{"formula": "Rb2PdF2Cl2", "sg": "Pmm2", "xc": "AM05", "remark": "doubtful", "effective mass of electrons [mₑ]": 1.59}
{"formula": "K5AuP2", "sg": "P63/mmc", "xc": "r2SCAN+rVV10", "effective mass of electrons [mₑ]": 0.33}